DFT results

Ca₂CdZnS₄ (P4/mmm) by PET-OMAD-S (machine-learned potential) → conventional cell volume (8 atoms) 162.2 Å³, volume per atom 20.27 Å³
KIO4 (I41/a) by r2SCAN meta-GGA → conventional cell volume 412.1 Å³, number of formula units Z 4, volume per atom 17.17 Å³
ZnHgTi2O6 (R3) by DFT (PBEsol) → conventional cell volume (hexagonal axes) 333.1 Å³, number of atoms in the cell 30
LiCaBiN₂ (Pmmm) by r2SCAN meta-GGA → conventional cell volume (5 atoms) 101.6 Å³
Ti₂NbMo (F4̄3m) by r2SCAN meta-GGA → conventional cell volume (Z = 4) 269.9 Å³, volume per atom 16.87 Å³
MgGeN2 (P3m1) by r2SCAN meta-GGA → conventional cell volume 47.72 Å³, number of formula units Z 1, volume per atom 11.93 Å³
AgAuBr3Cl (Cc) by r2SCAN+rVV10 → conventional cell volume 616.6 Å³, number of atoms in the cell 24
HfTi₂Cu₄Si₄ (Imm2) by r2SCAN meta-GGA → conventional cell volume (Z = 2) 305.6 Å³
Sc4P3Te (P63/mmc) by r2SCAN meta-GGA → conventional cell volume (Z = 2) 324.2 Å³, volume per atom 20.26 Å³
K₄CoMo₄O₁₅ (P3̄) by r2SCAN+U → conventional cell volume (Z = 2) 749.8 Å³
Zr2AgCu (P4mm) by r2SCAN+SOC → conventional cell volume 74.68 Å³, number of atoms in the cell 4
KTlBi₂S₄ (P2/m) by r2SCAN meta-GGA → conventional cell volume 218.4 Å³, number of formula units Z 1, volume per atom 27.30 Å³
InB₂N₂P (I4̄m2) by AM05 → conventional cell volume 127.8 Å³, number of formula units Z 2
NiMnSSe (R3m) by PET-OMat-S (machine-learned potential) → conventional cell volume (hexagonal axes, 12 atoms) 187.2 Å³
ScSF (P4/nmm) by PET-OMat-S (machine-learned potential) → conventional cell volume (6 atoms) 83.82 Å³
zinc-blende titanium(IV) carbide (F4̄3m) by DFT-LDA → conventional cell volume 100.9 Å³, number of atoms in the cell 8